| Crystal | Symmetry | Case | Functional | Remark | Result |
|---|---|---|---|---|---|
| Bi2Si3O9 | P63/m | - | HSE | - | calculated least direct gap 5.09 eV |
| Ti4Fe8Sn3Sb | Pm-3m | double counting: fixed, bands: r2scan, kelvin: 600 | r2SCAN+DMFT at 600 K with a fixed double counting, paramagnetic | - | paramagnet's gap by DMFT 0.0 eV; paramagnet's largest lasting local moment along one axis by DMFT 0.40 μB; largest instantaneous local moment along one axis by DMFT 1.71 μB |
| tetragonal Rb2CdF4 | I4/mmm | +1.6% biaxial strain in (001), no Poisson relaxation | r²SCAN | - | calculated band gap 4.67 eV |
| trigonal Ce2CN2O2 | P-3m1 | - | HSE | - | volume 16.0 Å³ per atom |
| tetragonal BaZn2Sn2O7 | I4/mmm | - | r²SCAN | - | distance to the next valence band 0.00 eV |
| orthorhombic Ba4GaSn3 | Pmm2 | - | r²SCAN | - | plasma frequency 1.75 eV; rms Fermi velocity 3.44 ×10⁵ m/s; resistivity times mean free path 66.6 ×10⁻¹⁶ Ω m²; lowest plasma frequency 0.36 eV; highest plasma frequency 2.14 eV; resistivity times mean free path along best axis 45.2 ×10⁻¹⁶ Ω m² |
| tetragonal Ag16Be8SnSi7Te32 | I-4 | - | HSEsol | - | calculated band gap 1.54 eV |
| monoclinic Ag2Zr(BO3)2 | C2/m | - | HSE | - | calculated least direct gap 3.16 eV; calculated band gap with spin-orbit coupling 2.93 eV |
| rhombohedral K4CdAs2 | R-3m | holes | r2SCAN + SOC | The undoped crystal's own electrons and holes change the coefficient by 10 μV/K or more up to 10¹⁹ per cm³ at 900 K, and the second set's often at heavier doping and lower temperature too. Those values, of which some even have their sign reversed, hang on the gap, and on giving electrons and holes the same relaxation time. r2SCAN usually makes a gap too narrow. HSE06 gives these bands a gap of 1.28 eV | highest power factor over relaxation time (300 K) 15 ×10¹⁰ W/(m K² s); highest power factor over relaxation time (600 K) 15 ×10¹⁰ W/(m K² s); highest power factor over relaxation time (900 K) 15 ×10¹⁰ W/(m K² s) |
| cubic Na3SbO3 | I-43m | Ce_Na defect | r2SCAN with HSE06 band edges | - | zero phonon line (hole capture at charge +1) 2.08 eV; relaxation energy (hole capture at charge +1) 0.39 eV; mean phonon energy (hole capture at charge +1) 68 meV; lower bound on the Huang Rhys factor (hole capture at charge +1) 5.7; emission peak if radiative (hole capture at charge +1) 1.69 eV |
| rhombohedral ordered In0.5Al0.5F3 | R-3 | - | r²SCAN | - | energy above hull 0.0 meV/atom; cohesive energy 4.75 eV/atom; density 4.25 g/cm³ |
| monoclinic In4Ti3Br12 | Cm | - | r2SCAN+U+rVV10 | - | band centre from the valence band top (filled shells, Br 4p) -3.15 eV |
| Cs3Hg2NiF9 | P-3m1 | - | r2SCAN+U | - | electron density of states mass 0.44 m_e; effective density of conduction states at 300 K 7.4e+18 per cm³; distance to the next conduction band of its spin 1.33 eV; hole mass 0.99 m_e; hole density of states mass 2.1 m_e; effective density of valence states at 300 K 7.9e+19 per cm³ |
| amorphous Se0.76Ge0.18Sb0.06 | - | - | r2SCAN+rVV10 | a learned potential made the glass | electronic dielectric constant 7.09; static dielectric constant 10.3 |
| Al(111) on Pb-ended PbTiO3(100) (tetragonal perovskite structure) | - | - | r2SCAN+rVV10 | this method failed its lab check | work of separation 0.78 J/m²; work of adhesion (at most twice the metal's surface energy) 0.78 J/m²; contact angle 104 degrees |
| monoclinic Au3AlGa2Se6 | C2/m | - | PET-OMat-S (machine-learned potential) | - | bulk modulus 53 GPa |
| monoclinic CaN | C2/m | - | r²SCAN | without LO-TO splitting | top optical phonon 1498 cm⁻¹ |
| trigonal V4Mo3Ru2 | P-3m1 | at a pressure of 4 GPa | PET-OMAD-S (machine-learned potential) | - | volume 13.5 Å³ per atom |
| rhombohedral YAu4Zn3 | R-3m | (10-10) face, d_slab = 5.1 Å | r²SCAN | - | density of states within about 0.2 eV of the Fermi level 0.449 states/eV per atom |
| monoclinic Np2BrF6 | C2/m | - | r2SCAN+U | - | energy above hull 61 meV/atom; density 7.65 g/cm³ |
| tetragonal CsHI2 | I4/mcm | -1.5% [100] uniaxial strain | HSE | - | mean electron mass 0.66 electron masses |
| monoclinic CdGaWO5 | C2/c | - | r2SCAN+U | - | mean spins with what they induce (W) 1 μB |
| tetragonal PtAgAu6 | P4/mmm | - | r²SCAN | - | width of hyperbolic range 0.00 eV; mean interband ε2 from 800 to 2500 nm 31 |
| Ti5Sn | Cmmm | (100) surface, 8.0 Å film | PET-OMat-S (machine-learned potential) | - | surface energy 1.50 J/m² |
| orthorhombic Fe8Si2B3 | Pmmn | - | r²SCAN | - | electrons per atom (filled shells, Fe 3d) 6.8; band centre from the Fermi level (filled shells, Fe 3d) -2.98 eV; electrons per atom (filled shells, Si 3p) 3.1; band centre from the Fermi level (filled shells, Si 3p) -4.79 eV; electrons per atom (filled shells, B 2p) 2.8; band centre from the Fermi level (filled shells, B 2p) -5.33 eV |
| orthorhombic Ba2CeYO5 | Cmc21 | - | r2SCAN+U | - | energy above hull 96 meV/atom; density 6.05 g/cm³ |
| orthorhombic Te6O11Br2 | Cmcm | - | r2SCAN+rVV10 shifted to the HSE06 gap | - | refractive index at long wavelengths 2.28; electronic permittivity 5.22; refractive index at 589 nm 2.39; birefringence at long wavelengths 0.084; birefringence at 589 nm 0.102; Abbe number 16 |
| rhombohedral CuNbO3 | R-3c | - | r²SCAN | - | electron mass (in the ab plane) 0.78 m_e; electron mass (along c) 0.41 m_e |
| trigonal RbSb(AsO4)2 | P-3 | - | r²SCAN | - | electrons per atom (filled shells, As 4s) 0.5; band centre from the valence band top (filled shells, As 4s) -8.44 eV; electrons per atom (filled shells, As 4p) 1.2; band centre from the valence band top (filled shells, As 4p) -4.54 eV; electrons per atom (filled shells, O 2p) 5.0; band centre from the valence band top (filled shells, O 2p) -2.28 eV |
| γ-BiB3O6 | P21/c | N_O defect, site multiplicity 4, Wyckoff letter e, coordinates 0.15 0.63 0.62 | r2SCAN with HSE06 band edges | - | transition level above valence band (+2/+1) 0.49 eV; transition level below conduction band (+2/+1) 4.44 eV; transition level above valence band (+1/0) 1.02 eV; transition level below conduction band (+1/0) 3.92 eV; transition level above valence band (0/-1) 2.07 eV; transition level below conduction band (0/-1) 2.86 eV |
| rhombohedral Ba2NCl | R-3m | - | r2SCAN+rVV10 | - | highest phonon frequency 421 cm-1; highest longitudinal phonon frequency at gamma 421 cm-1; mean phonon frequency 137 cm-1; Debye temperature of the mean phonon frequency 262 K; widest phonon gap 0 cm-1; zero point energy 25.4 meV/atom |
| rhombohedral InGaZnO4 | R3m | Re_Ga defect, 1 out of 4 | GGA-PBEsol | - | net spin moment of the cell 3.906 μB |